{"formula": "Y5ScAl4", "sg": "P4/mmm", "xc": "DFT (r2SCAN)", "unit-cell volume [Å³]": 245.8, "number of atoms in the cell": 10}
{"formula": "Sn5Ge7", "sg": "C2", "xc": "DFT (r2SCAN)", "unit-cell volume [Å³]": 599.8, "number of atoms in the cell": 24, "volume per atom [Å³]": 24.99}
{"formula": "InYSe2", "sg": "Cccm", "xc": "DFT (PBEsol)", "unit-cell volume (Z = 4) [Å³]": 389.4, "volume per atom [Å³]": 24.34}
{"formula": "AuCu2GaTe4", "sg": "Amm2", "xc": "PET-MAD-S 1.6 (machine-learned potential)", "unit-cell volume [Å³]": 438.2, "number of atoms in the cell": 16}
{"formula": "Cd3Hg3Se2Te4", "sg": "C222", "xc": "PET-MAD-S 1.6+D3(BJ) (machine-learned potential)", "unit-cell volume (24 atoms) [Å³]": 783.7}
{"formula": "MgPt2Al9", "sg": "I4_1/amd", "xc": "DFT (r2SCAN)", "unit-cell volume [Å³]": 799.2, "number of atoms in the cell": 48}
{"formula": "SrCaAuO2Cl", "sg": "P2/m", "xc": "DFT (PBEsol)", "unit-cell volume [Å³]": 240.4, "number of formula units Z": 2, "volume per atom [Å³]": 20.04}
{"formula": "CaHOF", "sg": "Pmn2_1", "xc": "r2SCAN+D3(BJ)", "unit-cell volume (Z = 2) [Å³]": 95.88}